Calculated properties

formula, symmetry, functional, remark, result
Zn5HgSTe5, P3m1, DFT (r2SCAN), -, unit-cell volume (Z = 1) 337.4 Å³
Al2NP, P3m1, DFT (r2SCAN), -, unit cell volume (Z = 1) 59.77 Å³; volume per atom 14.94 Å³
TiZr2S3H3I3, Cm, DFT (LDA), -, unit-cell volume (24 atoms) 423.4 Å³
magnesium tin selenide MgSn4Se5, R-3m, PET-OMat-S (machine-learned potential), -, cell volume (hexagonal axes) 795.4 Å³; number of formula units Z 3; volume per atom 26.51 Å³
FeNbBr6, P1, r2SCAN+U, -, unit-cell volume (Z = 1) 247.2 Å³; volume per atom 30.90 Å³
intermetallic Rh2Sn, Pnma, DFT (r2SCAN), -, volume of the conventional unit cell (Z = 4) 189.4 Å³
intermetallic SrMg6Ga2, C2/m, DFT (r2SCAN), -, unit cell volume 439.7 Å³; number of formula units Z 2
intermetallic Pd4Au, Immm, DFT (r2SCAN), -, unit cell volume (Z = 2) 154.6 Å³
RbIBr6, R-3m, LAK, doubtful: it relaxed to a cell whose proportions differ from the given one's by over 8%, cell volume (hexagonal axes) 931.9 Å³; number of formula units Z 3
InGa3NAs3, Pmm2, hybrid DFT (HSE06), -, volume of the unit cell (8 atoms) 165.2 Å³
GaInNSb, Pmm2, DFT-PBEsol, -, volume of the conventional unit cell (4 atoms) 82.85 Å³
chalcopyrite GaLiTe2, -, DFT (r2SCAN), -, unit cell volume (Z = 4) 482.2 Å³; volume per atom 30.14 Å³
tin antimonide SnSb, R3m, rVV10, -, volume of the conventional unit cell (hexagonal axes) 434.6 Å³; number of formula units Z 6
NaNO2, Imm2, r2SCAN+rVV10, -, volume of the conventional unit cell (Z = 2) 100.8 Å³; volume per atom 12.60 Å³
cobalt platinum silicide Co3PtSi4, R3, DFT-PBE, -, "unit-cell volume (hexagonal axes, 24 atoms) 283.1 Å³"
intermetallic Ni2AgAl3, P4/mmm, DFT (r2SCAN), -, cell volume 79.20 Å³; number of formula units Z 1
zincblende CdSe, F-43m, revPBE+D3(BJ), -, volume of the conventional unit cell (Z = 4) 230.9 Å³; volume per atom 28.86 Å³
scandium zinc aluminum oxide ScZnAlO4, R3m, DFT-PBEsol, -, conventional cell volume (hexagonal axes) 237.2 Å³; number of formula units Z 3
intermetallic ZnZrPd2, P63/mmc, vdW-DF-cx, -, unit-cell volume 133.6 Å³; number of atoms in the cell 8
pyrite-type RuS2, Pa-3, DFT-PBE, -, cell volume 179.9 Å³; number of atoms in the cell 12
MoSiO5, I4mm, r2SCAN+rVV10, -, cell volume (Z = 2) 203.1 Å³; volume per atom 14.51 Å³
intermetallic TaIrRhZn, I-4m2, DFT (r2SCAN), -, unit cell volume (Z = 2) 117.8 Å³
intermetallic La2PtCu, Amm2, DFT (r2SCAN), -, conventional cell volume 202.0 Å³; number of atoms in the cell 8
lithium nickel oxide LiNiO2, C2, r2SCAN+U, -, unit-cell volume (Z = 6) 200.9 Å³; volume per atom 8.370 Å³
InHgTeI, P3m1, HSE06+D3(BJ), -, unit cell volume 138.7 Å³; number of formula units Z 1
HgCd2Mg2SeTe4, Cm, hybrid DFT (HSE06), -, unit-cell volume 666.7 Å³; number of formula units Z 2
Sn2InCuPt2Hf3, P3m1, DFT (r2SCAN), -, unit cell volume (9 atoms) 186.8 Å³
intermetallic Y6RuGa2, P-62m, DFT (r2SCAN), -, unit cell volume 231.0 Å³; number of atoms in the cell 9
YTiNi, P4/nmm, revTPSS, -, cell volume (6 atoms) 114.2 Å³
HgAl3, P-6m2, DFT-PBEsol, -, unit-cell volume 71.94 Å³; number of atoms in the cell 4; volume per atom 17.98 Å³
intermetallic Pd5Pt7Al4, Amm2, PET-OMat-S (machine-learned potential), -, unit-cell volume 480.7 Å³; number of atoms in the cell 32
A15 AuTa3, -, PET-OMAD-S (machine-learned potential), -, cell volume V (8 atoms) 138.7 Å³